formula  symmetry  functional  remark  result
Fr2MnH5  I4mm, tetragonal  r²SCAN  -  electron DOS mass mde 2.0 m_0; 300 K effective density of conduction-band states NC 6.9e+19 per cm³; ΔE to next CB (same spin) 0.05 eV; valence-band hole effective mass 9.8 m_0; m*_DOS,h 8.3 m_0; valence-band effective DOS at 300 K 6e+20 per cm³
Ba4LaPt3O12  C2/m, monoclinic  r²SCAN  -  number of electrons in occupied 5p states per Ba atom 5.9; centroid of the occupied Ba 5p PDOS (EF = 0) -11.66 eV; number of electrons in occupied 5d states per La atom 1.4; centroid of the occupied La 5d PDOS (EF = 0) -3.06 eV; number of electrons in occupied 4f states per La atom 0.3; centroid of the occupied La 4f PDOS (EF = 0) -1.93 eV
SrSc2MgAu4  R-3m, rhombohedral  r²SCAN  -  density of states at the Fermi level with spin-orbit coupling 0.67 per eV per atom
MgV8O20  Pm, monoclinic  r2SCAN+U+rVV10  may be too low, without LO-TO splitting  maximum phonon frequency 1088 cm⁻¹